Ta<sub>3</sub>AlC (Cmcm) by r2SCAN+rVV10 => conventional cell volume (20 atoms) 293.6 Å³
CdHgS2 (Cmmm) by Stillinger-Weber (force field) => conventional cell volume 435.4 Å³, number of atoms in the cell 16
HfP<sub>2</sub>O<sub>6</sub>ClF (P3m1) by rev-vdW-DF2 => conventional cell volume 173.8 Å³, number of atoms in the cell 11, volume per atom 15.80 Å³
Zr<sub>2</sub>TiS<sub>3</sub>Cl<sub>3</sub> (Pmmn) by r2SCAN+rVV10 => conventional cell volume (18 atoms) 389.3 Å³, volume per atom 21.63 Å³
Nb2MoSi6 (C222) by r²SCAN => conventional cell volume (18 atoms) 254.3 Å³
RhSb (Pnma) by r²SCAN => conventional cell volume (Z = 4) 149.0 Å³
CsPbCO<sub>3</sub>F (P-6m2) by PBEsol => conventional cell volume (7 atoms) 124.3 Å³, volume per atom 17.76 Å³
Cu<sub>2</sub>GaAlS<sub>4</sub> (I-4) by HSE06 => conventional cell volume 301.0 Å³, number of formula units Z 2
Zn<sub>2</sub>Ga<sub>3</sub>Al (P2<sub>1</sub>/m) by r²SCAN => conventional cell volume 216.6 Å³, number of formula units Z 2, volume per atom 18.05 Å³
InGaAlN<sub>3</sub> (P2<sub>1</sub>) by PBEsol => conventional cell volume (Z = 2) 146.7 Å³, volume per atom 12.23 Å³
Co<sub>2</sub>NiAs<sub>3</sub> (P6<sub>3</sub>/mcm) by PBE => conventional cell volume (Z = 2) 168.0 Å³
InGaAs<sub>2</sub> (P3m1) by PBEsol => conventional cell volume (4 atoms) 101.6 Å³
scandium tantalate (P2<sub>1</sub>) by CHGNet 0.3.0 (machine-learned potential) => conventional cell volume (Z = 2) 134.7 Å³, volume per atom 11.23 Å³
CsMoTeO<sub>6</sub> (P312) by PBEsol => conventional cell volume 162.1 Å³, number of formula units Z 1, volume per atom 18.01 Å³
SrCaPd<sub>2</sub>Al<sub>4</sub>Si<sub>2</sub> (C2) by r²SCAN => conventional cell volume 381.4 Å³, number of formula units Z 2, volume per atom 19.07 Å³
Ta<sub>2</sub>RhAl<sub>3</sub> (P6<sub>3</sub>/mmc) by SevenNet-l3i5 (machine-learned potential) => conventional cell volume (12 atoms) 186.8 Å³